* PdBe5 (F-43m): r2SCAN mean on site force constant (Pd) 183 N/m, mean on site force constant (Be) 148 N/m
* Ba$_{5}$AuI$_{5}$ (C2/m): r2SCAN+rVV10 mean on site force constant (Ba) 49 N/m, mean on site force constant (Au) 50 N/m, mean on site force constant (I) 35 N/m
* double perovskite strontium yttrium ruthenate: r2SCAN mean on site force constant (Sr) 98 N/m, mean on site force constant (Y) 260 N/m, mean on site force constant (Ru) 560 N/m, mean on site force constant (O) 173 N/m
* SmTl (Pm$\bar{3}$m): r2SCAN mean on site force constant (Sm) 73 N/m, mean on site force constant (Tl) 56 N/m
* yttrium oxytelluride (Fddd): r2SCAN mean on site force constant (Y) 180 N/m, mean on site force constant (O) 148 N/m, mean on site force constant (Te) 89 N/m
* Cs2SeBr4 (I4/mmm): r2SCAN+rVV10 mean on site force constant (Cs) 28 N/m, mean on site force constant (Se) 84 N/m, mean on site force constant (Br) 46 N/m
* Na2B2S5 (Pnma): r2SCAN mean on site force constant (Na) 22 N/m, mean on site force constant (B) 327 N/m, mean on site force constant (S) 194 N/m
* SrPdIn$_{2}$ (Cmcm): r2SCAN mean on site force constant (Sr) 60 N/m, mean on site force constant (Pd) 78 N/m, mean on site force constant (In) 75 N/m
* CuMn$_{4}$AlSe$_{8}$ (F$\bar{4}$3m): r2SCAN mean on site force constant (Cu) 71 N/m, mean on site force constant (Mn) 106 N/m, mean on site force constant (Al) 136 N/m, mean on site force constant (Se) 100 N/m
* Ca$_{5}$Si$_{2}$N$_{6}$ (C2/c): r2SCAN mean on site force constant (Ca) 128 N/m, mean on site force constant (Si) 532 N/m, mean on site force constant (N) 245 N/m
* Cs3In2Cl9 (R-3c): r2SCAN+rVV10 mean on site force constant (Cs) 25 N/m, mean on site force constant (In) 172 N/m, mean on site force constant (Cl) 65 N/m
* Zr$_{3}$AlN (Cmcm): r2SCAN mean on site force constant (Zr) 187 N/m, mean on site force constant (Al) 122 N/m, mean on site force constant (N) 181 N/m
* wurtzite-stannite Cu2ZnGeS4 (Pmn21): r2SCAN mean on site force constant (Cu) 69 N/m, mean on site force constant (Zn) 102 N/m, mean on site force constant (Ge) 235 N/m, mean on site force constant (S) 160 N/m
* tavorite-type lithium cobalt fluorosulfate: r2SCAN+U mean on site force constant (Li) 62 N/m, mean on site force constant (Co) 190 N/m, mean on site force constant (S) 1232 N/m, mean on site force constant (O) 365 N/m, mean on site force constant (F) 126 N/m
* potassium hexachloromanganate(IV) (Fm$\bar{3}$m): r2SCAN+U mean on site force constant (K) 15 N/m, mean on site force constant (Mn) 261 N/m, mean on site force constant (Cl) 71 N/m
* La$_{2}$ZnSe$_{4}$ (Fd$\bar{3}$m): r2SCAN+rVV10 mean on site force constant (La) 119 N/m, mean on site force constant (Zn) 58 N/m, mean on site force constant (Se) 78 N/m
* CaAs$_{2}$O$_{6}$ (P$\bar{3}$1m): r2SCAN mean on site force constant (Ca) 116 N/m, mean on site force constant (As) 608 N/m, mean on site force constant (O) 282 N/m
* Sr$_{2}$MnHfS$_{5}$ (Cmc2$_{1}$): r2SCAN mean on site force constant (Sr) 75 N/m, mean on site force constant (Mn) 121 N/m, mean on site force constant (Hf) 155 N/m, mean on site force constant (S) 111 N/m
* Ba4Co3NbO12 (P1): r2SCAN+U mean on site force constant (Ba) 106 N/m, mean on site force constant (Co) 472 N/m, mean on site force constant (Nb) 430 N/m, mean on site force constant (O) 185 N/m
* BaCrSn$_{2}$F$_{8}$ (P$\bar{1}$): r2SCAN+U+rVV10 mean on site force constant (Ba) 108 N/m, mean on site force constant (Cr) 254 N/m, mean on site force constant (Sn) 140 N/m, mean on site force constant (F) 86 N/m
* MnV$_{4}$Se$_{8}$ (F$\bar{4}$3m): r2SCAN mean on site force constant (Mn) 127 N/m, mean on site force constant (V) 160 N/m, mean on site force constant (Se) 124 N/m
* antifluorite dipotassium sulfide: r2SCAN+rVV10 mean on site force constant (K) 34 N/m, mean on site force constant (S) 53 N/m
* Tl2Mn2O7 (Fd-3m): r2SCAN+U mean on site force constant (Tl) 194 N/m, mean on site force constant (Mn) 394 N/m, mean on site force constant (O) 196 N/m
* Ba$_{2}$CoInO$_{5}$ (P2$_{1}$): r2SCAN+U mean on site force constant (Ba) 110 N/m, mean on site force constant (Co) 276 N/m, mean on site force constant (In) 224 N/m, mean on site force constant (O) 136 N/m